Computed values

When MoCrBa2O6 in I4/mmm is calculated with r2SCAN+U, the isochoric heat capacity (50 K) is 29 J/(mol K), the isochoric heat capacity (100 K) is 85 J/(mol K), the isochoric heat capacity (200 K) is 164 J/(mol K), the isochoric heat capacity (298 K) is 201 J/(mol K), the isochoric heat capacity (600 K) is 235 J/(mol K) and the isochoric heat capacity (1000 K) is 244 J/(mol K).

We ran DFT-r2SCAN on MgMoO4·H2O in P-1 and found that its isochoric heat capacity (50 K) is 23.4 J/(mol K), its isochoric heat capacity (100 K) is 63.0 J/(mol K), its isochoric heat capacity (200 K) is 117.9 J/(mol K), its isochoric heat capacity (298 K) is 146.7 J/(mol K), its isochoric heat capacity (600 K) is 183.6 J/(mol K) and its isochoric heat capacity (1000 K) is 199.8 J/(mol K).

We ran DFT-r2SCAN on Ga2SeS2 in Cc and found that its isochoric heat capacity (50 K) is 33.5 J/(mol K), its isochoric heat capacity (100 K) is 68.5 J/(mol K), its isochoric heat capacity (200 K) is 101.5 J/(mol K), its isochoric heat capacity (298 K) is 113.0 J/(mol K), its isochoric heat capacity (600 K) is 121.5 J/(mol K) and its isochoric heat capacity (1000 K) is 123.5 J/(mol K).

We ran r2SCAN+U on MnSe2O5 in C2/c and found that its isochoric heat capacity (50 K) is 37.6 J/(mol K), its isochoric heat capacity (100 K) is 80.8 J/(mol K), its isochoric heat capacity (200 K) is 129.6 J/(mol K), its isochoric heat capacity (298 K) is 155.2 J/(mol K), its isochoric heat capacity (600 K) is 184.8 J/(mol K) and its isochoric heat capacity (1000 K) is 193.6 J/(mol K).

We ran r2SCAN+rVV10 on UMg2Na3Te6 in C2/m and found that its isochoric heat capacity (50 K) is 140 J/(mol K), its isochoric heat capacity (100 K) is 235 J/(mol K), its isochoric heat capacity (200 K) is 281 J/(mol K), its isochoric heat capacity (298 K) is 290 J/(mol K), its isochoric heat capacity (600 K) is 298 J/(mol K) and its isochoric heat capacity (1000 K) is 299 J/(mol K).

When ZnK4As2 in R-3m is calculated with r2SCAN+rVV10, the isochoric heat capacity (50 K) is 90.3 J/(mol K), the isochoric heat capacity (100 K) is 140.0 J/(mol K), the isochoric heat capacity (200 K) is 163.8 J/(mol K), the isochoric heat capacity (298 K) is 169.4 J/(mol K), the isochoric heat capacity (600 K) is 172.9 J/(mol K) and the isochoric heat capacity (1000 K) is 174.3 J/(mol K).

We ran DFT-r2SCAN on Ti3GeO8 in C222 and found that its isochoric heat capacity (50 K) is 18 J/(mol K), its isochoric heat capacity (100 K) is 71 J/(mol K), its isochoric heat capacity (200 K) is 163 J/(mol K), its isochoric heat capacity (298 K) is 216 J/(mol K), its isochoric heat capacity (600 K) is 272 J/(mol K) and its isochoric heat capacity (1000 K) is 289 J/(mol K).

We ran r2SCAN+U on Mg14NiMnO16 in P4/mmm and found that its isochoric heat capacity (50 K) is 19 J/(mol K), its isochoric heat capacity (100 K) is 144 J/(mol K), its isochoric heat capacity (200 K) is 442 J/(mol K), its isochoric heat capacity (298 K) is 598 J/(mol K), its isochoric heat capacity (600 K) is 739 J/(mol K) and its isochoric heat capacity (1000 K) is 778 J/(mol K).

When V2YGdO8 in I-4m2 is calculated with DFT-r2SCAN, the isochoric heat capacity (50 K) is 35 J/(mol K), the isochoric heat capacity (100 K) is 102 J/(mol K), the isochoric heat capacity (200 K) is 181 J/(mol K), the isochoric heat capacity (298 K) is 222 J/(mol K), the isochoric heat capacity (600 K) is 272 J/(mol K) and the isochoric heat capacity (1000 K) is 288 J/(mol K).

We ran DFT-r2SCAN on Al2Ca5P6 in Pbam and found that its isochoric heat capacity (50 K) is 48 J/(mol K), its isochoric heat capacity (100 K) is 155 J/(mol K), its isochoric heat capacity (200 K) is 257 J/(mol K), its isochoric heat capacity (298 K) is 290 J/(mol K), its isochoric heat capacity (600 K) is 316 J/(mol K) and its isochoric heat capacity (1000 K) is 321 J/(mol K).

We ran r2SCAN+U on Co3MgBiO8 in R-3m and found that its isochoric heat capacity (50 K) is 21 J/(mol K), its isochoric heat capacity (100 K) is 61 J/(mol K), its isochoric heat capacity (200 K) is 161 J/(mol K), its isochoric heat capacity (298 K) is 226 J/(mol K), its isochoric heat capacity (600 K) is 294 J/(mol K) and its isochoric heat capacity (1000 K) is 313 J/(mol K).

When Mg2Cu3SbO6 in R-3c is calculated with DFT-r2SCAN, the isochoric heat capacity (50 K) is 42 J/(mol K), the isochoric heat capacity (100 K) is 95 J/(mol K), the isochoric heat capacity (200 K) is 179 J/(mol K), the isochoric heat capacity (298 K) is 227 J/(mol K), the isochoric heat capacity (600 K) is 277 J/(mol K) and the isochoric heat capacity (1000 K) is 290 J/(mol K).

As measured, ZrF4 (C2/c) has a heat capacity of 24.76 cal/(mol K) (298 K). When alpha-zirconium(IV) fluoride (ZrF4) is calculated with DFT-r2SCAN, the isochoric heat capacity (50 K) is 12.5 J/(mol K), the isochoric heat capacity (100 K) is 42.5 J/(mol K), the isochoric heat capacity (200 K) is 84.0 J/(mol K), the isochoric heat capacity (298 K) is 102.5 J/(mol K), the isochoric heat capacity (600 K) is 118.5 J/(mol K) and the isochoric heat capacity (1000 K) is 122.5 J/(mol K).

When Zn2Sr in Imma is calculated with DFT-r2SCAN, the isochoric heat capacity (50 K) is 38.1 J/(mol K), the isochoric heat capacity (100 K) is 61.8 J/(mol K), the isochoric heat capacity (200 K) is 71.1 J/(mol K), the isochoric heat capacity (298 K) is 73.2 J/(mol K), the isochoric heat capacity (600 K) is 74.4 J/(mol K) and the isochoric heat capacity (1000 K) is 74.7 J/(mol K).

We ran r2SCAN+rVV10 on C2H8Li2N8O8 in C2/c and found that its isochoric heat capacity (50 K) is 59 J/(mol K), its isochoric heat capacity (100 K) is 148 J/(mol K), its isochoric heat capacity (200 K) is 269 J/(mol K), its isochoric heat capacity (298 K) is 353 J/(mol K), its isochoric heat capacity (600 K) is 501 J/(mol K) and its isochoric heat capacity (1000 K) is 585 J/(mol K).

When MnCoMg14O16 in P4/mmm is calculated with r2SCAN+U, the isochoric heat capacity (50 K) is 19 J/(mol K), the isochoric heat capacity (100 K) is 147 J/(mol K), the isochoric heat capacity (200 K) is 445 J/(mol K), the isochoric heat capacity (298 K) is 598 J/(mol K), the isochoric heat capacity (600 K) is 739 J/(mol K) and the isochoric heat capacity (1000 K) is 778 J/(mol K).

When GaCoZr in P-62m is calculated with DFT-r2SCAN, the isochoric heat capacity (50 K) is 16.5 J/(mol K), the isochoric heat capacity (100 K) is 45.6 J/(mol K), the isochoric heat capacity (200 K) is 65.4 J/(mol K), the isochoric heat capacity (298 K) is 70.2 J/(mol K), the isochoric heat capacity (600 K) is 73.8 J/(mol K) and the isochoric heat capacity (1000 K) is 74.4 J/(mol K).

When SnMgCu2Te4 in I-42m is calculated with r2SCAN+rVV10, the isochoric heat capacity (50 K) is 86.4 J/(mol K), the isochoric heat capacity (100 K) is 146.4 J/(mol K), the isochoric heat capacity (200 K) is 182.4 J/(mol K), the isochoric heat capacity (298 K) is 191.2 J/(mol K), the isochoric heat capacity (600 K) is 197.6 J/(mol K) and the isochoric heat capacity (1000 K) is 199.2 J/(mol K).

When ReO3Cl in P21/c is calculated with r2SCAN+rVV10, the isochoric heat capacity (50 K) is 34.5 J/(mol K), the isochoric heat capacity (100 K) is 57.0 J/(mol K), the isochoric heat capacity (200 K) is 82.0 J/(mol K), the isochoric heat capacity (298 K) is 94.5 J/(mol K), the isochoric heat capacity (600 K) is 113.0 J/(mol K) and the isochoric heat capacity (1000 K) is 120.0 J/(mol K).

When calcite-type scandium orthoborate (ScBO3) in R-3c is calculated with DFT-r2SCAN, the isochoric heat capacity (50 K) is 5.5 J/(mol K), the isochoric heat capacity (100 K) is 25.5 J/(mol K), the isochoric heat capacity (200 K) is 58.5 J/(mol K), the isochoric heat capacity (298 K) is 78.0 J/(mol K), the isochoric heat capacity (600 K) is 105.5 J/(mol K) and the isochoric heat capacity (1000 K) is 116.5 J/(mol K).

In experiments on Al2S3 (P61), the heat capacity is 105.06 J/(mol K) (298 K). We ran DFT-r2SCAN on dialuminum trisulfide (Al2S3) in R-3c and found that its isochoric heat capacity (50 K) is 10.0 J/(mol K), its isochoric heat capacity (100 K) is 43.5 J/(mol K), its isochoric heat capacity (200 K) is 89.5 J/(mol K), its isochoric heat capacity (298 K) is 106.5 J/(mol K), its isochoric heat capacity (600 K) is 119.5 J/(mol K) and its isochoric heat capacity (1000 K) is 123.0 J/(mol K).

We ran DFT-r2SCAN on calcium pentafluoroaluminate (CaAlF5) in P21/c and found that its isochoric heat capacity (50 K) is 21.7 J/(mol K), its isochoric heat capacity (100 K) is 60.2 J/(mol K), its isochoric heat capacity (200 K) is 113.4 J/(mol K), its isochoric heat capacity (298 K) is 139.3 J/(mol K), its isochoric heat capacity (600 K) is 163.8 J/(mol K) and its isochoric heat capacity (1000 K) is 170.8 J/(mol K).

We ran DFT-r2SCAN on Bi4CaO9 in P2/c and found that its isochoric heat capacity (50 K) is 69 J/(mol K), its isochoric heat capacity (100 K) is 146 J/(mol K), its isochoric heat capacity (200 K) is 242 J/(mol K), its isochoric heat capacity (298 K) is 288 J/(mol K), its isochoric heat capacity (600 K) is 332 J/(mol K) and its isochoric heat capacity (1000 K) is 343 J/(mol K).

We ran DFT-r2SCAN on CaSrBa2O4 in P2/m and found that its isochoric heat capacity (50 K) is 50.4 J/(mol K), its isochoric heat capacity (100 K) is 112.0 J/(mol K), its isochoric heat capacity (200 K) is 164.8 J/(mol K), its isochoric heat capacity (298 K) is 182.4 J/(mol K), its isochoric heat capacity (600 K) is 195.2 J/(mol K) and its isochoric heat capacity (1000 K) is 197.6 J/(mol K).